Computed values

C1 Ge1 Pb1 Te1 (R3m) | rVV10 (remark: doubtful) | unit cell volume (hexagonal axes): 340.7 Å³ | number of formula units Z: 3
Cd1 S3 Se1 Zn3 (P3m1) | WC | unit cell volume: 172.9 Å³ | number of formula units Z: 1
MnO2 (P42nm) | PET-OMat-S+D3(BJ) (machine-learned potential) | unit cell volume: 57.75 Å³ | number of atoms in the cell: 6
Ca1 S2 Se1 Te1 Zn3 (Pmm2) | r2SCAN | unit cell volume: 201.1 Å³ | number of atoms in the cell: 8
CoB (P-6m2) | r2SCAN | unit cell volume (2 atoms): 16.37 Å³
Mo2 Si8 V1 W1 (Pmmm) | HSE06 | unit cell volume (12 atoms): 156.9 Å³ | volume per atom: 13.07 Å³
K4LiIO6 (C2/m) | r2SCAN | unit cell volume: 373.2 Å³ | number of formula units Z: 2
Mo2TiSe3Te3 (Cm) | rev-vdW-DF2 | unit cell volume: 423.5 Å³ | number of formula units Z: 2 | volume per atom: 23.53 Å³